Calculated properties

C6H8B2O4 (P-1, No. 2) by r²SCAN+rVV10 -> energy spacing of the two uppermost valence bands 0.41 eV
CaMgCdCl6 (P-31c, No. 163) by r²SCAN+rVV10 -> energy spacing of the two uppermost valence bands 0.00 eV
Na3HBrCl (P21/m) by r²SCAN+rVV10 -> energy spacing of the two uppermost valence bands 0.64 eV
FrKAuSb (P2_1/m, No. 11) by r²SCAN+rVV10 -> energy spacing of the two uppermost valence bands 0.86 eV
Rb2Ni2PtS4 (Fmmm, No. 69) by r²SCAN -> energy spacing of the two uppermost valence bands 0.00 eV
CsAg3Se2 (P-3m1, No. 164) by r²SCAN+rVV10 -> energy spacing of the two uppermost valence bands 0.00 eV
Ba2ZnSi2O7 (C2/c) by r²SCAN -> energy spacing of the two uppermost valence bands 0.04 eV
barite-type calcium sulphate by r²SCAN -> energy spacing of the two uppermost valence bands 0.00 eV
CsAl3(Se2O5)3(SeO3)2 (P-62c, No. 190) by r²SCAN -> energy spacing of the two uppermost valence bands 0.00 eV
CoTaTe2 (P3m1) by r²SCAN+rVV10 -> energy spacing of the two uppermost valence bands 0.08 eV
CaNiO3 (P6_3mc, No. 186) by r²SCAN+U -> energy spacing of the two uppermost valence bands 0.38 eV
GaI2Cl (P-1, No. 2) by r²SCAN+rVV10 -> energy spacing of the two uppermost valence bands 0.15 eV
BaCe2ZnP4 (Cmcm) by r²SCAN+rVV10 -> energy spacing of the two uppermost valence bands 0.00 eV
antimony(III) telluride (P-3m1, No. 164) by r²SCAN+rVV10 -> energy spacing of the two uppermost valence bands 1.05 eV